hexagonal Mg₃Ru₂ZnSn₃ (#189); r2SCAN; mean Bader basin volume (Mg) 5.9 Å³; mean Bader basin volume (Ru) 23.3 Å³; mean Bader basin volume (Zn) 24.4 Å³; mean Bader basin volume (Sn) 23.9 Å³
triclinic C₂₆H₂₈CoN₄O₁₂ (#2); r²SCAN+rVV10; mean Bader basin volume (N) 12.5 Å³; mean Bader basin volume (H) 5.4 Å³; mean Bader basin volume (Co) 9.2 Å³; mean Bader basin volume (C) 9.6 Å³; mean Bader basin volume (O) 16.3 Å³
Ca7GeN6 (Pbcn); r2SCAN; mean Bader basin volume (Ca) 13.2 Å³; mean Bader basin volume (Ge) 9.4 Å³; mean Bader basin volume (N) 19.4 Å³
LaSc4Ga5 (P4/mmm); r2SCAN; mean Bader basin volume (La) 23.5 Å³; mean Bader basin volume (Sc) 12.4 Å³; mean Bader basin volume (Ga) 25.6 Å³
tetragonal Zr₂Co₂Pt (#127); r2SCAN; mean Bader basin volume (Zr) 13.2 Å³; mean Bader basin volume (Co) 14.9 Å³; mean Bader basin volume (Pt) 23.1 Å³
tetragonal Sr₂Pd₃Al₄Si (#115); r2SCAN; mean Bader basin volume (Sr) 18.3 Å³; mean Bader basin volume (Pd) 30.8 Å³; mean Bader basin volume (Al) 10.9 Å³; mean Bader basin volume (Si) 27.2 Å³
tetragonal SrPd₂Al₂ (#129); r2SCAN; mean Bader basin volume (Sr) 18.3 Å³; mean Bader basin volume (Pd) 30.1 Å³; mean Bader basin volume (Al) 10.9 Å³
hexagonal Gd₅Pb₃ (#193); r2SCAN; mean Bader basin volume (Gd) 23.2 Å³; mean Bader basin volume (Pb) 42.8 Å³